Compound & Space group & Theory & Result \\
\hline
triclinic KTlCu$_2$Br$_3$Cl & No. 1 & DFT-PBEsol & conventional cell volume 229.3 Å³; number of formula units Z 1; volume per atom 28.66 Å³ \\
orthorhombic Mo$_4$Al$_3$ & No. 69 & HISS & unit cell volume 418.8 Å³; number of atoms in the cell 28 \\
tetragonal SnGe$_5$ & No. 115 & DFT-PBEsol & volume of the unit cell 296.7 Å³; number of atoms in the cell 12 \\
rhombohedral ordered W$_{0.8}$Mo$_{0.2}$ & No. 166 & DFT-PBEsol & unit cell volume (hexagonal axes, 15 atoms) 234.3 Å³ \\
orthorhombic Fe$_6$Co$_3$Ni$_3$Pt$_2$ & No. 38 & DFT-r2SCAN & conventional cell volume 336.9 Å³; number of formula units Z 2; volume per atom 12.03 Å³ \\
Ti7W2C6Sb2 & C2/m & DFT-PBEsol & unit-cell volume 444.4 Å³; number of formula units Z 2 \\
monoclinic KAgLaCl$_5$ & No. 15 & r²SCAN+rVV10 & cell volume V (32 atoms) 980.2 Å³ \\
Cs2PbBr2Cl4 & I4/mmm & r²SCAN+rVV10 & unit cell volume 585.7 Å³; number of formula units Z 2 \\
antifluorite K2Se & Fm-3m & DFT-PBEsol & unit cell volume (Z = 4) 442.3 Å³ \\
monoclinic Sn$_2$GeSe$_6$ & No. 12 & PET-OMat-S+D3(BJ) (machine-learned potential) & unit cell volume (18 atoms) 436.8 Å³; volume per atom 24.26 Å³ \\
tetragonal Au$_4$In & No. 87 & DFT-PBE & unit-cell volume (Z = 2) 187.3 Å³ \\
orthorhombic AgAlSe$_2$ & No. 33 & PET-OMAD-S (machine-learned potential) & unit cell volume 385.9 Å³; number of formula units Z 4 \\